Simulation summary

When HgZn$_{2}$PuO$_{6}$ in P1 is calculated with r²SCAN, the local magnetic moment on Pu is 1.84 μB.
When AgScCr$_{2}$O$_{7}$ in C2 is calculated with r2SCAN+U, the local magnetic moment on Ag is -0.05 μB and the local magnetic moment on Cr is 0.84 μB.
We ran r2SCAN+rVV10 on matlockite-type EuIF and found that its local magnetic moment on Eu is 6.77 μB.
When Cu$_{3}$O$_{2}$ in R$\bar{3}$m is calculated with r²SCAN, the local magnetic moment on Cu is 0.25 μB and the local magnetic moment on O is 0.10 μB.
When La$_{2}$Co$_{2}$P$_{2}$N in C2/m is calculated with r²SCAN, the local magnetic moment on Co is 1.14 μB, the local magnetic moment on P is 0.04 μB and the local magnetic moment on N is 0.16 μB.
We ran r²SCAN on SrIrF6 in P-1 and found that its local magnetic moment on Ir is 0.51 μB.
We ran r²SCAN on Hf$_{2}$Co$_{2}$Ga in Immm and found that its local magnetic moment on Hf is -0.08 μB and its local magnetic moment on Co is 0.96 μB.
We ran r²SCAN on Sc12TiAl3 in P4/mmm and found that its local magnetic moment on Ti is -1.18 μB.
We ran r2SCAN+U+rVV10 on Na$_{2}$MnBr$_{6}$ in P2$_{1}$/c and found that its local magnetic moment on Mn is 3.58 μB.
We ran r²SCAN on V$_{4}$Cr in R$\bar{3}$m and found that its local magnetic moment on Cr is -0.74 μB.
We ran r²SCAN on ordered MnCo$_{2}$Ge$_{0.75}$Si$_{0.25}$ in R$\bar{3}$m and found that its local magnetic moment on Si is -0.07 μB.
When RbCoRu$_{2}$O$_{8}$ in C2/m is calculated with r2SCAN+U, the local magnetic moment on Co is 2.51 μB and the local magnetic moment on Ru is -0.56 μB.
When TlCuPuSe$_{3}$ in Cmcm is calculated with r2SCAN+rVV10, the local magnetic moment on Cu is -0.12 μB and the local magnetic moment on Pu is 4.28 μB.
When tetragonal ULa<sub>10</sub>S<sub>16</sub> in P-4 is calculated with r²SCAN, the local magnetic moment on U is 2.64 μB.
We ran r2SCAN+U on MgCd2NpO6 in P21/c and found that its local magnetic moment on Np is 1.05 μB.
When Sr$_{8}$Zn$_{2}$In in C2/m is calculated with r²SCAN, the local magnetic moment on Zn is 0.26 μB and the local magnetic moment on In is 0.15 μB.